First-principles data

YScCS (space group R3m, No. 160) by PET-OMat-S (machine-learned potential) => volume of the conventional unit cell (hexagonal axes, Z = 3) 205.8 Å³
Ga2AlSb3 (space group C2/m, No. 12) by DFT-r2SCAN => cell volume 277.7 Å³, number of atoms in the cell 12, volume per atom 23.15 Å³
ruthenium monosilicide (space group Pnma, No. 62) by DFT (LDA) => unit cell volume 104.4 Å³, number of formula units Z 4, volume per atom 13.05 Å³
BaMg (space group Cmcm) by DFT-PBEsol => conventional cell volume (Z = 4) 321.2 Å³